Computed values

thallium gold selenide (TlAuSe) (Cmcm, No. 63); r2SCAN+rVV10; mean atomic volume: 28.1 Å³ per atom
SiO$_2$ (F$\bar{4}$3m, No. 216); DFT (r2SCAN); density ρ: 1.39 g/cc; E$_{coh}$: 6.34 eV atom⁻¹ [experiment: SiO2 (hexagonal quartz-like): density 2.65 g/cm³; SiO2 (α): cohesive energy 1851 kJ/mol, or 6.395 eV per atom (0 K, from formation enthalpies)]
zirconium titanium germanide (ZrTiGe$_2$) (Pmma, No. 51); DFT (PBE); mean atomic volume: 18.0 Å³ per atom
TiAg$_2$Al intermetallic (P4mm, No. 99); DFT (PBEsol); density ρ: 7.474 g/cc; average nearest-neighbor distance ⟨d$_{NN}$⟩: 2.781 angstrom; unit cell dimension a: 2.872 angstrom; c lattice constant: 7.827 angstrom; mean first-shell distance at the Ag site: 2.905 angstrom